IrFePuU (F$\bar{4}$3m) by DFT-r2SCAN => E$_f$ -0.3 eV/atom
coesite (SiO$_2$), S$_{O}$, frac. coords [0.21, 0.46, 0.98], Wyckoff symbol 8f by r²SCAN with HSE06 band edges (remark: further charges may be stable) => emission bandwidth at 300 K for electron capture by a center of charge +1 0.78 eV